Simulation summary

Ag7Co in Fm-3m, lattice parameters set to CoPd7 values by r²SCAN (remark: doubtful) -> shear modulus (Hill average) 62.63 GPa, Young's modulus (Hill average) 171.2 GPa, elastic constant C11 257.6 GPa, elastic constant C12 193.1 GPa, elastic constant C44 97.42 GPa, Poisson's ratio (Hill average) 0.367
AlRh2Si in Cmcm by r²SCAN -> resistivity times mean free path along worst axis 25.3 ×10⁻¹⁶ Ω m²
Bi2TeS2 in R3m by r²SCAN+rVV10 -> theoretical least direct gap with spin-orbit coupling 0.21 eV
TiCr4Te8 in P-3m1 by r²SCAN+rVV10 -> sizes of spin moments (with spin-orbit coupling, Ti) 0.18 μB, net spin moment (with spin-orbit coupling) 11.71 μB per formula unit
Sr3BN3 in P4/mmm by r²SCAN -> nearest neighbours (B–N) 1.35 Å, nearest neighbours (Sr–N) 2.40 Å
Bi8S3 in R-3m by r²SCAN+rVV10 -> shear modulus 19 GPa, Young's modulus 49 GPa
Pd (001) in contact with rock salt-structured LiCl (001) by r²SCAN+rVV10 (remark: this method failed a lab check: a work of adhesion's change between two substrates) -> work of separation 0.65 J/m², work of adhesion (at most twice the metal's surface energy) 0.65 J/m², contact angle 134 degrees
Co3RuNb2 in R-3m by r²SCAN -> lattice constant a 4.767 Å, lattice constant c 12.04 Å, density 9.750 g/cm³, mean distance to the nearest neighbour 2.530 Å, shortest distance from Nb to its first shell of neighbours 2.798 Å, longest distance from Nb to its first shell of neighbours 2.957 Å
Na3Pu3VS8 in R-3m by r²SCAN -> site moments (Pu) 4.52 μB, site moments (V) 1.80 μB
InLa3Te6 in Pnnm by r²SCAN -> theoretical band gap 0.7 eV
WS2 (0001) on top of PbSe (111) by r²SCAN+rVV10 with HSE06 band edges -> valence offset (film less substrate) -1.08 eV
AlKGeO4 in P63 by r²SCAN -> electron mass (in the ab plane) 0.47 m_e, electron mass (along c) 0.50 m_e
Pd5Rh in Cmmm by r²SCAN -> resistivity times mean free path along worst axis 9.38 ×10⁻¹⁶ Ω m², spin polarisation of current 20 %
Heusler Ni2LiGe by r²SCAN -> elastic constant (C11) 160 GPa, elastic constant (C12) 142 GPa, elastic constant (C44) 111 GPa
NiMgCaH4 in P213, hole-type charge carriers by HSE06 with spin–orbit coupling -> Seebeck coefficient at 900 K (doping 1e+18 per cm³) 815 μV/K, Seebeck coefficient at 900 K (doping 1e+19 per cm³) 617 μV/K, Seebeck coefficient at 900 K (doping 1e+20 per cm³) 419 μV/K, Seebeck coefficient at 900 K (doping 1e+21 per cm³) 220 μV/K
HfTe2 (0001) deposited on TbVO4 (110) by r²SCAN+rVV10 (remark: this method failed a lab check: work of separation) -> work of separation 0.23 J/m²
Zn2Rh2SrB in P4/mmm by r²SCAN -> interband ε2 (3 eV) 11, interband ε2 (5 eV) 4.6
PdMgF6 in Fm-3m by HLE17 (remark: doubtful) -> hole mass (harmonic mean over directions) 3.885 m_e
GaV4C2Sb in P-6m2 by r²SCAN -> wavelength (dip in reflectance) 620 nm, reflectance (dip in reflectance) 53 %
ordered Zr0.75Ti0.25O2 in P-43m by HSE06+BSE -> binding energy of the lowest direct exciton 0.575 eV, energy of the lowest bright exciton 4.611 eV, refractive index at 589 nm with excitons 2.358
Rh3InSr2O8 in R3m by r²SCAN -> electron density of states mass 2.6 m_e, effective density of conduction states at 300 K 1.1e+20 per cm³, distance to the next conduction band 0.25 eV, hole mass 3.9 m_e, hole density of states mass 10 m_e, effective density of valence states at 300 K 8e+20 per cm³
Ba3ScTi2O9 in P-3m1 by PBEsol -> density of states within about 0.4 eV of the Fermi level 0.561 states/eV per atom
ZrNi3 (10-10) deposited on monoclinic HfO2 (10-1) by r²SCAN+rVV10 (remark: this method failed a lab check: work of separation) -> work of separation 2.36 J/m²
PuCr2Li3S6 in C2/m by r²SCAN -> site moments (Cr) 2.88 μB, site moments (Pu) 4.63 μB
Sn4AgPt3Ca2 in P-4m2 by r²SCAN -> electrons per atom (filled shells, Pt 5d) 9.1, band centre from the Fermi level (filled shells, Pt 5d) -3.55 eV, electrons per atom (filled shells, Ag 4d) 9.8, band centre from the Fermi level (filled shells, Ag 4d) -5.43 eV, electrons per atom (filled shells, Sn 5s) 1.5, band centre from the Fermi level (filled shells, Sn 5s) -7.83 eV
BeCP2 in I-42d by r²SCAN+rVV10 -> energy of formation 0.0 eV per atom
GaW3C2 in P63/mmc by HISS -> volume 12 Å³ per atom
Hg2PoSe in P2/m by r²SCAN+rVV10 -> energy of formation -0.1 eV per atom
RuLaB4 in Pbam, (0 4 1) slab by r²SCAN -> surface energy 2.0 J/m²
NiLu2Ge6 in C2/m by r²SCAN -> volume 18 Å³ per atom
Ga5Zn3La2 in P-4m2 by r²SCAN -> interband ε2 (0.5 eV) 89, interband ε2 (0.75 eV) 58, interband ε2 (1 eV) 42, interband ε2 (1.25 eV) 35, interband ε2 (1.5 eV) 36, interband ε2 (2 eV) 28
Rh2NiNa2S6 in C2/m by HSE06 -> theoretical least direct gap 1.56 eV, theoretical band gap with spin-orbit coupling 1.38 eV